First-principles data

| Crystal | Space group | Method | Remark | Energy at which direct absorption first reaches 1 per micrometre [eV] | Calculated absorption threshold measured from the band-gap energy [eV] | Energy at which direct absorption first reaches 10 per micrometre [eV] | α_direct at λ = 589 nm [per μm] | Photovoltaic efficiency limit of a 0.5 μm film from direct optical transitions [%] |
|---|---|---|---|---|---|---|---|---|
| BaTb2O4 | Pnma, no. 62 | r²SCAN shifted to the HSE06 gap | 4f levels left out | 5.30 | 0.58 | 6.38 | 0.00 | 0.0 |
| Ca4CdO5 | I4/m, no. 87 | r²SCAN shifted to the HSE06 gap | - | 4.58 | 0.43 | 5.24 | 0.00 | 0.0 |
| C10H16N4O7Zn | P-1, no. 2 | r²SCAN+rVV10 shifted to the HSE06 gap | - | 4.86 | 0.17 | 5.10 | 0.00 | 0.0 |
| MgAs2O6 | P-31m | r²SCAN shifted to the HSE06 gap | - | 5.47 | 0.18 | 6.36 | 0.00 | 0.0 |
| CuB4O7 | Cmcm, no. 63 | r²SCAN shifted to the HSE06 gap | - | 4.60 | 0.26 | 4.75 | 0.00 | 0.0 |
| Cu(C2SO4F3)2·4H2O | P-1, no. 2 | r²SCAN+rVV10 shifted to the HSE06 gap | - | 6.18 | 1.55 | 6.24 | 0.00 | 0.0 |
| Rb2Mg3F8 | C2/m, no. 12 | r²SCAN shifted to the HSE06 gap | - | 8.58 | 0.24 | 9.55 | 0.00 | 0.0 |
| NaU3O8 | P-62m, no. 189 | r²SCAN+U shifted to the HSE06 gap | - | 3.65 | 0.41 | 4.41 | 0.00 | 0.7 |
| Cs4SnS4 | P42/nmc, no. 137 | r²SCAN+rVV10 shifted to the HSE06 gap | - | 3.85 | 0.33 | 4.06 | 0.00 | 0.3 |
| Li(NH3)BH4 | Pnma, no. 62 | r²SCAN+rVV10 shifted to the HSE06 gap | - | 7.42 | 0.04 | 8.23 | 0.00 | 0.0 |
| Lu15YO24 | C2, no. 5 | r²SCAN shifted to the HSE06 gap | - | 5.40 | 0.05 | 6.57 | 0.00 | 0.0 |
| CsCaInO3 | Cmcm, no. 63 | r²SCAN shifted to the HSE06 gap | - | 4.06 | 0.39 | 5.02 | 0.00 | 0.0 |
| Fr2PbF4 | I4/mmm, no. 139 | r²SCAN shifted to the HSE06 gap with spin–orbit coupling | - | 3.77 | 0.05 | 5.03 | 0.00 | 0.3 |
| TlCuPO4 | C2/c | r²SCAN shifted to the HSE06 gap | - | 3.48 | 0.05 | 3.56 | 0.00 | 1.3 |
| Sr2LuPaO6 | P21/c, no. 14 | r²SCAN shifted to the HSE06 gap | - | 6.07 | 0.71 | 6.37 | 0.00 | 0.0 |
| SrYBS4 | P21/m | r²SCAN shifted to the HSE06 gap | - | 3.40 | 0.77 | 4.32 | 0.00 | 1.7 |